Calculated properties

* monoclinic Cu$_{2}$In$_{2}$Hf$_{3}$Se$_{8}$ [C2/m, #12]: DFT-r2SCAN electron mass (along b) 0.27 m_e, electron mass (normal to the ab plane) 1.4 m_e, electron mass (along a) 3.4 m_e
* rhombohedral Ag$_{6}$VF$_{12}$ [R$\bar{3}$, #148]: DFT-r2SCAN electron mass (in the ab plane) 15 m_e, electron mass (along c) 12 m_e
* monoclinic NaTlNpTe$_{3}$ [P2$_{1}$/m, #11]: r2SCAN+rVV10 electron mass (along b) 4.9 m_e, electron mass (at 4° from the normal to the bc plane) 43 m_e
* triclinic C$_{20}$H$_{15}$N$_{2}$OP [P$\bar{1}$, #2]: r2SCAN+rVV10 electron mass (at 2° from c) 7.1 m_e, electron mass (at 19° from a) 44 m_e
* orthorhombic CsMgZn$_{3}$As$_{2}$P [Pmm2, #25]: DFT-r2SCAN electron mass (along b) 0.17 m_e, electron mass (along a) 0.20 m_e, electron mass (along c) 4.3 m_e
* orthorhombic CuHg$_{2}$AlTe$_{4}$ [Pmn2$_{1}$, #31]: r2SCAN+rVV10 electron mass (along c) 0.062 m_e, electron mass (along a) 0.073 m_e, electron mass (along b) 0.074 m_e
* KAgUTe3 [Cmcm]: r2SCAN+rVV10 electron mass (along c) 1.6 m_e, electron mass (along a) 1.8 m_e, electron mass (along b) 17 m_e
* K4BiIn3O8 [R-3m]: DFT-r2SCAN electron mass (in the ab plane) 0.50 m_e, electron mass (along c) 0.64 m_e
* RbCrVS3 [P21/m]: DFT-r2SCAN electron mass (along b) 1.5 m_e, electron mass (along [101]) 9.9 m_e
* CeAuSn [P63mc]: DFT-r2SCAN electron mass (in the ab plane) 0.73 m_e, electron mass (along c) 1.5 m_e
* trigonal Li$_{2}$NpBr$_{6}$ [P$\bar{3}$1c, #163]: r2SCAN+rVV10 electron mass (in the ab plane) 23 m_e
* HgIBr [Cmc21]: r2SCAN+rVV10 electron mass (along c) 0.32 m_e, electron mass (along b) 0.39 m_e, electron mass (along a) 0.63 m_e
* monoclinic CuNiF$_{4}$ [Pc, #7]: r2SCAN+U electron mass (normal to the bc plane) 9.8 m_e, electron mass (along b) 11 m_e, electron mass (along c) 17 m_e
* triclinic KHgF$_{6}$ [P$\bar{1}$, #2]: DFT-r2SCAN electron mass (at 19° from [011]) 45 m_e
* InCr2F6 [C2]: r2SCAN+U electron mass (at 13° from [10−1]) 2.8 m_e, electron mass (along b) 9.9 m_e, electron mass (at 10° from [101]) 18 m_e
* triclinic barium germanate [P$\bar{1}$, #2]: DFT-r2SCAN electron mass (at 10° from b) 0.40 m_e, electron mass (at 10° from the normal to the bc plane) 0.48 m_e, electron mass (at 3° from the normal to the ab plane) 0.51 m_e
* monoclinic Ba$_{2}$NpTaO$_{6}$ [C2/m, #12]: DFT-r2SCAN electron mass (along b) 0.48 m_e, electron mass (at 2° from c) 0.59 m_e, electron mass (at 2° from the normal to the bc plane) 10 m_e
* monoclinic Na$_{2}$AcNpCl$_{8}$ [P2/m, #10]: r2SCAN+rVV10 electron mass (at 3° from c) 5.5 m_e, electron mass (at 3° from the normal to the bc plane) 27 m_e
* tetragonal HgInGaTe$_{4}$ [I$\bar{4}$, #82]: r2SCAN+rVV10 electron mass (in the ab plane) 0.11 m_e, electron mass (along c) 0.17 m_e
* rhombohedral Mn$_{3}$WO$_{6}$ [R$\bar{3}$, #148]: r2SCAN+U electron mass (in the ab plane) 2.0 m_e, electron mass (along c) 1.1 m_e
* FeAs3O9 [Cc]: r2SCAN+U electron mass (along a) 15 m_e
* orthorhombic RbCu$_{2}$I$_{3}$ [Cmcm, #63]: r2SCAN+rVV10 electron mass (along a) 0.26 m_e, electron mass (along b) 0.26 m_e, electron mass (along c) 0.33 m_e
* orthorhombic Fe$_{3}$(BO$_{3}$)$_{2}$ [Pnnm, #58]: r2SCAN+U electron mass (along b) 0.76 m_e, electron mass (along a) 2.0 m_e, electron mass (along c) 2.0 m_e
* monoclinic Ba$_{3}$O$_{2}$Br$_{2}$ [C2/m, #12]: r2SCAN+rVV10 electron mass (along b) 0.47 m_e, electron mass (at 17° from c) 1.3 m_e, electron mass (at 17° from the normal to the bc plane) 2.6 m_e